DFT (PBEsol) predicts that a Sn_Fe center in Al6Fe in #63 (1/4 substitution) has an energy of substitution of 3.86 eV.
PET-OMat-S (machine-learned potential) gives Fe substituting for Co (site 2 of 2) in MoCo6Al in P-6m2 (1 in 18) an energy of substitution of 0.14 eV.